According to r²SCAN with HSE06 band edges, substitutional N on the O site in monoclinic BaO2 (barium dioxide) in C2/c (in equilibrium with the competing phases the host would decompose into) has an E_form at the VBM (q = 0) of 2.11 eV and an E_form at the VBM (q = -1) of 4.97 eV.

According to r2SCAN, a neutral Ga vacancy defect in tetragonal ordered Ga0.2Al0.8P0.8As0.2 in I-4 (supercell size: 40 atoms) has a total spin moment per cell of 3 μB and a maximum atom-resolved spin moment of 0.358 μB.

According to r2SCAN, Ti6Fe5Ru in Immm has a partial DOS of Ti 3d states at E_F per eV and Ti atom of 0.17, a partial DOS of Fe 3d states at E_F per eV and Fe atom of 0.13 and a partial DOS of Ru 4d states at E_F per eV and Ru atom of 0.068.

According to r²SCAN+rVV10, La7As5P in Cmcm has a μ_0M_s of 0.026 T and a spin polarization ratio at the Fermi level of 7 %.

At the r2SCAN level, orthorhombic Sc3TiN4 in Cmmm shows a G-modulus of 183 GPa and an E of 436 GPa.

At the r2SCAN level, tetragonal ZrIn3 in I4/mmm shows a smallest indium–indium separation d_min of 3.01 Å and a d_NN(Zr–In) of 3.01 Å.

At the r²SCAN+U level, monoclinic FeP3O11 in C2/c shows a frequency of the highest phonon mode of 1355 cm⁻¹, a mean phonon frequency of 524 cm⁻¹, a Debye temperature from the mean phonon frequency of 1005 K, a largest phonon band gap of 83 cm⁻¹, a zero-point energy (ZPE) of 97.4 meV per atom and a specific heat c_v at 298 K of 0.719 J/(g K).

According to HSE06, a vacancy–Be defect pair (Vac_B–Be_B) in h-boron nitride (remark: Be_B–v_B(-3) may not be converged; Be_B–v_B can rearrange into a lower defect) has a magnetic moment (q = -3) of 1 μB.

According to r²SCAN+rVV10, N in an interstitial position in orthorhombic Hg2CdTe2S in Cmc21 has an effective volume of one added nitrogen atom of 15.4 Å3 and a M_tot(host cell + one N atom) − M_tot(host cell) of 1.12 μB.

According to r2SCAN, tetragonal MgZr4Pd in P4/mmm has an ε_2 at 0.5 eV excluding the intraband (Drude) term of 59, an ε_2 at 0.75 eV excluding the intraband (Drude) term of 42, an ε_2 at 1 eV excluding the intraband (Drude) term of 39, an ε_2 at 1.25 eV excluding the intraband (Drude) term of 34, an ε_2 at 1.5 eV excluding the intraband (Drude) term of 34 and an ε_2 at 2 eV excluding the intraband (Drude) term of 25.

According to r2SCAN, monoclinic Ni3Cu in C2/m has a R(450 nm) of 62 %, a R(550 nm) of 67 %, a R(633 nm) of 69 % and a R(650 nm) of 70 %.

According to r²SCAN+U shifted to the HSE06 gap, trigonal Rb3V(PO4)2 in P-3m1 has a refractive index extrapolated to infinite wavelength of 1.68, a high-frequency dielectric constant ε_∞ of 2.82, an index of refraction at 589 nm of 1.70, a long-wavelength birefringence of 0.032, a Δn at 589 nm of 0.038 and a V_d of 38.